* NiHfF6 [R-3]: hybrid DFT (HSE06) theoretical least direct gap 6.63 eV
* Cs2AgNpI6 [P-3m1]: r2SCAN+rVV10 effective density of valence states at 300 K 9.7e+20 per cm³, distance to the next valence band of its spin 0.04 eV, distance to the valence top of the other spin 0.69 eV
* Sc3Se3S [I4132, no. 214]: DFT (r2SCAN) field gradient Vzz (S) -0.17 ×10²¹ V/m², field gradient's asymmetry (S) 0.00, quadrupole coupling size (S) 0.289 MHz, highest NQR line (S) 0.145 MHz
* AlAs(110) (F-43m) covered by Nd2O2Te(103) (I4/mmm): r2SCAN+rVV10 work of separation 0.827 J/m², shortest distance across 1.80 Å, interface dipole -1.17 eV
* interface of Ba0.5Sr0.5HfO3 with PbSnO3 grown on PrScO3(001): a dielectric-dependent hybrid + SOC hole barrier from the first layer into the second -0.973 eV, theoretical first layer's gap 6.011 eV, theoretical second layer's gap 3.028 eV
* Cs2Ac2ZrSe6 [C2/m, no. 12], Al_Zr defect: r2SCAN+rVV10 with HSE06 band edges transition level above valence band (+3/+2) 0.28 eV, transition level below conduction band (+3/+2) 2.40 eV, transition level above valence band (+2/+1) 0.49 eV, transition level below conduction band (+2/+1) 2.20 eV, transition level above valence band (0/-1) 1.11 eV, transition level below conduction band (0/-1) 1.57 eV
* beta-Ca3Al2N4, neutral Vac_N defect, at (0.12, 0.32, 0.02), Wyckoff 8f, μ_N at the N-rich limit: DFT (r2SCAN) formation energy 4.8 eV
* BaSr3Ge2 [Pmc21, no. 26], temp. 300 K: DFT (r2SCAN) lattice thermal conductivity 0.88 W/(m K), isotopically pure lattice thermal conductivity 0.89 W/(m K), lattice thermal conductivity in 100 nm grains 0.75 W/(m K), lattice thermal diffusivity 0.76 mm²/s, isochoric heat capacity 1.16 MJ/(m³ K), heat capacity weighted anharmonic linewidth percent of frequency 2.8